Task: estimate the r²SCAN result for hexagonal LaPd4Al6 intermetallic (space group P-6m2, #187).
Answer: mean Bader basin volume (La) 21.7 Å³, mean Bader basin volume (Pd) 27.9 Å³ and mean Bader basin volume (Al) 9.1 Å³

Task: estimate the r²SCAN result for hexagonal Ca2YNi6Zn9 intermetallic (space group P6/mmm, #191).
Answer: mean Bader basin volume (Ca) 13.4 Å³, mean Bader basin volume (Y) 15.1 Å³, mean Bader basin volume (Ni) 15.4 Å³ and mean Bader basin volume (Zn) 15.8 Å³

Task: estimate the r²SCAN result for FrLi5(BO3)2 (space group C2/c).
Answer: mean Bader basin volume (Fr) 40.9 Å³, mean Bader basin volume (Li) 3.0 Å³, mean Bader basin volume (B) 1.7 Å³ and mean Bader basin volume (O) 17.7 Å³

Q: What does r2SCAN+rVV10 give for C20H19N (space group P-1)?
A: The mean Bader basin volume (C) is 10.5 Å³, the mean Bader basin volume (H) is 6.5 Å³ and the mean Bader basin volume (N) is 15.3 Å³.

Task: estimate the r²SCAN result for monoclinic Cu2S2TeZr (space group C2/m, #12).
Answer: mean Bader basin volume (Cu) 13.9 Å³, mean Bader basin volume (Zr) 13.7 Å³, mean Bader basin volume (Te) 33.8 Å³ and mean Bader basin volume (S) 29.2 Å³

Task: estimate the r²SCAN result for HfZrFeIr (space group F-43m).
Answer: mean Bader basin volume (Hf) 13.5 Å³, mean Bader basin volume (Zr) 13.1 Å³, mean Bader basin volume (Fe) 16.1 Å³ and mean Bader basin volume (Ir) 25.2 Å³

Task: estimate the r²SCAN result for monoclinic sodium osmium nitride Na3OsN2 (space group P21/c, #14).
Answer: mean Bader basin volume (Na) 9.6 Å³, mean Bader basin volume (Os) 29.9 Å³ and mean Bader basin volume (N) 21.3 Å³

Q: What does r²SCAN give for orthorhombic yttrium iron germanide Y3Fe2Ge7 (space group Cmmm, #65)?
A: The mean Bader basin volume (Y) is 15.5 Å³, the mean Bader basin volume (Fe) is 13.8 Å³ and the mean Bader basin volume (Ge) is 21.2 Å³.

Task: estimate the r²SCAN result for hexagonal scandium tin arsenide Sc5Sn3As (space group P63/mcm, #193).
Answer: mean Bader basin volume (Sc) 12.7 Å³, mean Bader basin volume (Sn) 37.3 Å³ and mean Bader basin volume (As) 25.3 Å³

Task: estimate the r²SCAN result for monoclinic strontium tantalum oxide Sr3TaO6 (space group C2/m, #12).
Answer: mean Bader basin volume (Sr) 17.2 Å³, mean Bader basin volume (Ta) 8.9 Å³ and mean Bader basin volume (O) 15.7 Å³

Task: estimate the r²SCAN result for monoclinic iron antimonide Fe4Sb3 (space group C2/m, #12).
Answer: mean Bader basin volume (Fe) 12.7 Å³ and mean Bader basin volume (Sb) 24.6 Å³

Task: estimate the r²SCAN result for monoclinic zirconium niobium gallium nitride Zr4Nb2Ga3N3 (space group C2/c, #15).
Answer: mean Bader basin volume (Zr) 13.8 Å³, mean Bader basin volume (Nb) 14.9 Å³, mean Bader basin volume (Ga) 21.5 Å³ and mean Bader basin volume (N) 11.5 Å³

Task: estimate the r²SCAN result for RhCuSi (space group P4/nmm).
Answer: mean Bader basin volume (Rh) 16.2 Å³, mean Bader basin volume (Cu) 10.7 Å³ and mean Bader basin volume (Si) 10.8 Å³

Task: estimate the r²SCAN result for Mg4CdIn3 (space group P4/mmm).
Answer: mean Bader basin volume (Mg) 8.2 Å³, mean Bader basin volume (Cd) 35.4 Å³ and mean Bader basin volume (In) 36.8 Å³

Task: estimate the r²SCAN result for rhombohedral Ca3Ni8Pt intermetallic (space group R-3m, #166).
Answer: mean Bader basin volume (Ca) 12.3 Å³, mean Bader basin volume (Ni) 14.4 Å³ and mean Bader basin volume (Pt) 23.3 Å³

Task: estimate the r²SCAN result for triclinic sodium palladium iridium fluoride Na2PdIrF8 (space group P-1, #2).
Answer: mean Bader basin volume (Na) 8.3 Å³, mean Bader basin volume (Pd) 18.2 Å³, mean Bader basin volume (Ir) 12.2 Å³ and mean Bader basin volume (F) 15.0 Å³

Q: What does r²SCAN give for tetragonal YbPb intermetallic (space group P4/mmm, #123)?
A: The mean Bader basin volume (Yb) is 19.1 Å³ and the mean Bader basin volume (Pb) is 37.6 Å³.

Q: What does r2SCAN+U give for triclinic potassium copper cobalt chloride K2CuCoCl6 (space group P-1, #2)?
A: The mean Bader basin volume (K) is 21.0 Å³, the mean Bader basin volume (Cu) is 11.3 Å³, the mean Bader basin volume (Co) is 10.6 Å³ and the mean Bader basin volume (Cl) is 28.2 Å³.

Task: estimate the r²SCAN result for cubic potassium ytterbium fluoride KYb3F10 (space group Fm-3m, #225).
Answer: mean Bader basin volume (K) 18.6 Å³, mean Bader basin volume (Yb) 11.4 Å³ and mean Bader basin volume (F) 13.1 Å³

Task: estimate the r2SCAN+rVV10 result for MnVS4 (space group P2/m).
Answer: mean Bader basin volume (Mn) 8.9 Å³, mean Bader basin volume (V) 8.8 Å³ and mean Bader basin volume (S) 22.5 Å³

Task: estimate the r²SCAN result for hexagonal CaAg4Al6 intermetallic (space group P-6m2, #187).
Answer: mean Bader basin volume (Ca) 14.9 Å³, mean Bader basin volume (Ag) 28.2 Å³ and mean Bader basin volume (Al) 12.3 Å³

Task: estimate the r²SCAN result for orthorhombic Y6Cu2Ag intermetallic (space group Immm, #71).
Answer: mean Bader basin volume (Y) 22.5 Å³, mean Bader basin volume (Cu) 28.2 Å³ and mean Bader basin volume (Ag) 41.1 Å³

Q: What does r²SCAN give for Cu2GeSe3 (space group Cc)?
A: The mean Bader basin volume (Cu) is 15.1 Å³, the mean Bader basin volume (Ge) is 17.0 Å³ and the mean Bader basin volume (Se) is 27.4 Å³.

Q: What does r2SCAN+rVV10 give for orthorhombic SSb2Te2 (space group Pnma, #62)?
A: The mean Bader basin volume (Sb) is 25.6 Å³, the mean Bader basin volume (Te) is 39.5 Å³ and the mean Bader basin volume (S) is 28.8 Å³.

Q: What does r2SCAN+rVV10 give for Ca2YHfBi4 (space group P2/m)?
A: The mean Bader basin volume (Ca) is 15.3 Å³, the mean Bader basin volume (Y) is 17.2 Å³, the mean Bader basin volume (Hf) is 17.6 Å³ and the mean Bader basin volume (Bi) is 45.3 Å³.

Q: What does r2SCAN+rVV10 give for triclinic C15H8Br2N2 (space group P-1, #2)?
A: The mean Bader basin volume (C) is 10.3 Å³, the mean Bader basin volume (H) is 6.6 Å³, the mean Bader basin volume (N) is 20.9 Å³ and the mean Bader basin volume (Br) is 34.4 Å³.

Task: estimate the r²SCAN result for tetragonal CaPt2Ga2 intermetallic (space group P4/nmm, #129).
Answer: mean Bader basin volume (Ca) 13.5 Å³, mean Bader basin volume (Pt) 25.1 Å³ and mean Bader basin volume (Ga) 14.5 Å³

Task: estimate the r²SCAN result for orthorhombic Pd3Au2Sn8 intermetallic (space group Cmmm, #65).
Answer: mean Bader basin volume (Pd) 19.9 Å³, mean Bader basin volume (Au) 25.0 Å³ and mean Bader basin volume (Sn) 23.4 Å³

Task: estimate the r²SCAN result for tetragonal radium manganese phosphide RaMn2P2 (space group I4/mmm, #139).
Answer: mean Bader basin volume (Ra) 29.9 Å³, mean Bader basin volume (Mn) 13.1 Å³ and mean Bader basin volume (P) 27.6 Å³

Q: What does r²SCAN give for cubic indium chromium sulfide InCr4S8 (space group F-43m, #216)?
A: The mean Bader basin volume (In) is 18.5 Å³, the mean Bader basin volume (Cr) is 9.7 Å³ and the mean Bader basin volume (S) is 24.8 Å³.

Q: What does r²SCAN give for orthorhombic LaSc3Pt2 intermetallic (space group Pmc21, #26)?
A: The mean Bader basin volume (La) is 23.5 Å³, the mean Bader basin volume (Sc) is 12.5 Å³ and the mean Bader basin volume (Pt) is 36.7 Å³.

Task: estimate the r²SCAN result for monoclinic C2La2Se (space group C2/c, #15).
Answer: mean Bader basin volume (La) 22.1 Å³, mean Bader basin volume (C) 15.5 Å³ and mean Bader basin volume (Se) 34.5 Å³